{"compound": "AgInSi2As4", "space_group": "I-4, tetragonal", "system": "temperature: 300, grain: 50", "method": "Boltzmann equation in PET-MAD, on a structure that the potential relaxed and DFT didn't", "off-diagonal fraction κOD/κL at 300 K (phonon Boltzmann transport, MLFF) [%]": 1.93, "relative contribution of four-phonon processes to the scattering of heat-carrying modes at 300 K, from the Boltzmann transport equation with a machine-learned potential [%]": 16.9, "thermal-conductivity-weighted median phonon mean free path at 300 K from the BTE with a machine-learning interatomic potential [nm]": 87.3, "MLIP lattice thermal conductivity in the a direction at 300 K from the phonon BTE [W m⁻¹ K⁻¹]": 4.81, "lattice thermal conductivity along the b axis at 300 K from the Boltzmann transport equation with a machine-learning potential [W m⁻¹ K⁻¹]": 4.81, "phonon thermal conductivity along the c axis at 300 K from the BTE with an ML potential [W m⁻¹ K⁻¹]": 3.88}
{"compound": "Ta6Fe5Ru", "space_group": "Cmmm", "method": "DFT-r2SCAN", "DOS(EF) (with SOC) [per eV per atom]": 0.61, "SOC-corrected cohesive energy [eV/atom]": 6.31}
{"compound": "monolayer SnSe2 on CoSi2(111)", "method": "r²SCAN+rVV10", "rigid work of separation [J/m²]": 1.08, "sheet-to-surface distance [Å]": 2.28, "contact work function [eV]": 5.26, "change in vacuum level upon adsorption of the 2D material [eV]": -0.260}
{"compound": "MgRh", "space_group": "C2/m, monoclinic", "method": "DFT-r2SCAN", "ρ × λ (worst axis) [×10⁻¹⁶ Ω m²]": 24.7}
{"compound": "MgYCuAsP", "space_group": "P3m1, trigonal", "system": "1 + 1 superlattice", "method": "PET-OMAD-S (machine-learned potential)", "atomic volume [Å³ per atom]": 19.1}
{"compound": "P42/mnm MoO2(101) on Fm-3m Na2Te(110)", "method": "r²SCAN+rVV10", "remark": "this method failed a lab check: work of separation", "separation work [J/m²]": 0.98}
{"compound": "MgZnGeO4", "space_group": "P4_122, tetragonal", "method": "DFT-HSE06", "computed minimum direct band gap [eV]": 4.83, "computed E_gap with SO coupling [eV]": 4.73}
{"compound": "SrGdAgS3", "space_group": "C2/m, monoclinic", "method": "DFT-r2SCAN", "ΔHf [eV/atom]": -1.85}
{"compound": "NiAuIn", "space_group": "Imma", "method": "SevenNet-0 (machine-learned potential)", "remark": "doubtful: it relaxed to a cell whose proportions differ from the given one's by over 8%", "atomic volume [Å³ per atom]": 18.4}
{"compound": "ZrSiO4", "space_group": "I41/amd", "system": "neutral O vacancy, O-rich", "method": "DFT-r2SCAN", "formation energy without structural relaxation [eV]": 6.43, "net moment change [μB]": 0.0}
{"compound": "C9H7N5", "space_group": "P-1, triclinic", "system": "at 1.5 GPa", "method": "r²SCAN+D3(BJ)-ATM", "remark": "doubtful", "hole effective mass (harmonic mean over directions) [m0]": 3.326}
{"compound": "NdScSi", "space_group": "I4/mmm, tetragonal", "method": "r²SCAN+rVV10", "density [g/cm³]": 4.96, "E_hull (compound itself excluded from the hull) [meV per atom]": -28, "density of states at the Fermi energy [per eV per atom]": 0.51}
{"compound": "ordered Zr0.75Ti0.25N", "space_group": "R-3m, rhombohedral", "method": "DFT-HSE06", "computed energy gap [eV]": 0.00}
{"compound": "inverse spinel MgGa2O4", "space_group": "Imma, orthorhombic", "system": "H_i", "method": "r²SCAN with HSE06 band edges", "trap level Et − Ev (+1/-1) [eV]": 4.15, "trap depth Ec − Et (+1/-1) [eV]": 0.40}
{"compound": "CaMgPt", "space_group": "Pnma, orthorhombic", "method": "DFT-r2SCAN", "reflectivity at 450 nm [%]": 49, "reflectivity at 550 nm [%]": 65, "reflectivity at 633 nm [%]": 62, "reflectivity at 650 nm [%]": 61}
{"compound": "MnCo4Ga3", "space_group": "Pmmm, orthorhombic", "system": "+1.6% biaxial strain in the (100) plane", "method": "DFT-r2SCAN", "remark": "doubtful", "electronic density of states near the Fermi level (within about 0.2 eV) [states/eV per atom]": 0.398, "spin polarization near the Fermi level [%]": 41.38, "largest atomic spin magnetic moment [μB]": 3.323}
{"compound": "CaCu5", "space_group": "R32, rhombohedral", "method": "DFT-r2SCAN", "Fermi-level density of states [per eV per atom]": 0.32}
{"compound": "calcite-type ZnCO3", "system": "Zn_i", "method": "r²SCAN with HSE06 band edges", "remark": "further charges may be stable", "ZPL position for hole capture by a center of charge +1 [eV]": 3.21, "lattice relaxation energy for hole capture by the +1 charge state [eV]": 1.49, "average vibrational quantum for hole capture by a center of charge +1 [meV]": 68, "lower bound on the HR factor for hole capture at charge +1": 21.9, "crossing-point barrier for nonradiative multiphonon hole capture by the center in charge state +1 [eV]": 0.49, "emission maximum assuming radiative hole capture by a center of charge +1 [eV]": 1.72}
{"compound": "Ga-1212 (Sr2YCu2GaO7)", "method": "DFT-HSE06", "clamped-ion dielectric permittivity ε(∞)": 4.12, "n": 2.03, "optical birefringence": 0.144, "normal-incidence reflectivity from ε∞": 0.116, "electronic polarizability [Å³ per formula unit]": 20.4}
{"compound": "InAl4N4Sb", "space_group": "I-4, tetragonal", "method": "DFT-r2SCAN", "computed energy gap [eV]": 1.43}
{"compound": "Ac2ONF", "space_group": "P3m1", "method": "r²SCAN shifted to the HSE06 gap", "ordinary refractive index at 589 nm": 2.22, "RI at 589 nm (along c)": 2.33}
{"compound": "BaMgPtGe2", "space_group": "I-4m2, tetragonal", "method": "DFT-r2SCAN", "5d-projected local density of states at the Fermi level per eV per barium atom": 0.36, "5d-projected local density of states at the Fermi level per eV per platinum atom": 0.34, "4s-projected local density of states at the Fermi level per eV per germanium atom": 0.037, "4p-projected local density of states at the Fermi level per eV per germanium atom": 0.42}
{"compound": "Ca3Cu2Zn7", "space_group": "R-3m", "method": "DFT-r2SCAN", "ΔHf [eV/atom]": -0.25}
{"compound": "Rb2Pt(CO3)2", "space_group": "C2/m, monoclinic", "method": "DFT-HSE06", "computed energy gap [eV]": 3.17}